Simulation summary

We ran DFT (r2SCAN) on Sc6AsP2Se3 (C2/m) and found that its interband contribution to ε$_2$ at 3 eV is 7.9 and its interband contribution to ε$_2$ at 5 eV is 9.8.
We ran DFT (r2SCAN) on CaSn$_3$(100) surface (Pm$\bar{3}$m) (top layer half a layer of Sn, then CaSn) and found that its work function φ is 4.3 eV.
When As$_3$Co$_2$Mn$_3$Ru (Amm2) is calculated with PBEsol+DMFT at 600 K with a fixed double counting, paramagnetic, the charge gap of the paramagnetic DMFT solution is 0.0 eV, the largest single-axis instantaneous local moment from dynamical mean-field theory is 3.56 μB and the maximum persistent local magnetic moment along one axis in the paramagnetic state (DMFT) is 3.38 μB.
When C$_2$H$_3$MnN$_9$O (P2$_1$/c) is calculated with hybrid DFT (HSE06), the theoretical band gap is 4.5 eV.
When In8SnPb (C2/m) (-2.4% biaxial strain in the (010) plane, other dimensions held) is calculated with DFT (r2SCAN), the average DOS within approximately ±0.2 eV of the Fermi level is 0.405 states/eV per atom.
We ran r²SCAN + SOC on electrons in kermesite (Sb2OS2) (P-1) and found that its Seebeck coefficient α for a doping density of 1e+18/cm³ at 300 K is -528 μV K⁻¹, its Seebeck coefficient α for a doping density of 1e+19/cm³ at 300 K is -332 μV K⁻¹, its Seebeck coefficient α for a doping density of 1e+20/cm³ at 300 K is -146 μV K⁻¹ and its Seebeck coefficient α for a doping density of 1e+21/cm³ at 300 K is -13 μV K⁻¹.
When N at the S position (N$_{\mathrm{S}}$) in Cu$_2$RbS$_4$V (Ama2) (at (0.25, 0.3, 0.51) on the 4b Wyckoff position) is calculated with hybrid DFT (HSE06), the (0/-1) CTL above the VBM is 0.49 eV and the (0/-1) CTL below the CBM is 1.66 eV.
When interstitial O in Na4PbO4 (P-1) (in the growth that favours it most) is calculated with r²SCAN with HSE06 band edges, the E$_{form}$ (E$_F$ at midgap) is 1.89 eV.
When the PtSeTe/hafnium diselenide vdW heterojunction is calculated with HSE06 with r²SCAN's spin-orbit shift (remark: unreliable, as it has next to no gap), the theoretical energy gap of the bottom layer is 1.132 eV and the theoretical energy gap of the top layer is 1.131 eV.
When electrons in the conduction band of BaHfN$_2$ (P4/nmm) is calculated with r²SCAN + SOC, the Seebeck coefficient α for a doping density of 1e+18/cm³ at 300 K is -457 μV K⁻¹, the Seebeck coefficient α for a doping density of 1e+19/cm³ at 300 K is -259 μV K⁻¹, the Seebeck coefficient α for a doping density of 1e+20/cm³ at 300 K is -78 μV K⁻¹ and the Seebeck coefficient α for a doping density of 1e+21/cm³ at 300 K is -30 μV K⁻¹.
We ran DFT (LDA) on marcasite-type osmium diphosphide and found that its theoretical minimum direct band gap is 1.11 eV.
When K$_3$Mo$_4$O$_{12}$ (Im$\bar{3}$m) is calculated with DFT (r2SCAN), the misfit strain for the best simple symmetry-preserving match to SrTiO$_3$(111) is 0.6 %.